Ag7IrF12 (space group P-1) by r²SCAN → energy above hull 26 meV/atom, cohesive energy 3.20 eV/atom, density 6.97 g/cm³, formation energy with spin-orbit coupling -1.322 eV/atom
trigonal BaZnSnF$_{6}$ (space group P3) by r²SCAN (remark: signs depend on the cell's orientation) → piezoelectric stress coefficient (e11) 1.15 C/m², piezoelectric stress coefficient (e14) 0.35 C/m², piezoelectric stress coefficient (e15) -0.31 C/m², piezoelectric stress coefficient (e22) 0.42 C/m², piezoelectric stress coefficient (e31) -0.34 C/m², piezoelectric stress coefficient (e33) -0.76 C/m²
cubic SiAs$_{4}$Se$_{8}$ (space group F$\bar{4}$3m), selenium on the silicon site, defect formation energy minimized over growth conditions by r2SCAN+rVV10 with HSE06 band edges → formation energy with Fermi level at valence band top (charge +2) 1.43 eV, formation energy with Fermi level at valence band top (charge +1) 1.23 eV, formation energy with Fermi level at valence band top (charge 0) 0.51 eV, formation energy with Fermi level at valence band top (charge -1) 1.31 eV, formation energy with Fermi level at valence band top (charge -2) 1.83 eV
Mg4Zn2As2Te3 (space group P63/mmc) by r2SCAN+rVV10 → net magnetic moment 0.00 μB per atom
monoclinic PdSO$_{3}$ (space group P2$_{1}$/m) by r2SCAN+rVV10 shifted to the HSE06 gap → refractive index at long wavelengths 2.15, electronic permittivity 4.63, refractive index at 589 nm 2.32, birefringence at long wavelengths 0.657, birefringence at 589 nm 0.908, onset of direct absorption at 1 per μm 2.70 eV
orthorhombic Th$_{2}$RuB$_{10}$ (space group Pbam) by r²SCAN → mean interband ε2 from 800 to 2500 nm 21
NaTlGa2Te4 (space group I422, No. 97) by HSE → theoretical band gap 1.58 eV
Ba2NiPuO6 (space group Fm-3m) by r2SCAN+U → sizes of spin moments (with spin-orbit coupling, Ni) 1.63 μB, sizes of spin moments (with spin-orbit coupling, Pu) 2.05 μB, net spin moment (with spin-orbit coupling) 3.87 μB per formula unit